Simulation summary

At the GGA-PBE level, Rb3Ag3As2 (R-3m) shows a volume per atom of 31 Å³ per atom. At the r²SCAN level, Li8AlN (P3m1, trigonal) shows a solar absorptance αs (flat surface) of 9 %, a −ε1/ε2 at 800 nm of 7.16, a R(800 nm) of 93 %, a luminous transmittance in daylight (10 nm film) of 79 %, a polarised reflectance contrast ΔR at 800 nm of 5 points and a ratio of the two largest principal plasma energies (smaller/larger) of 1.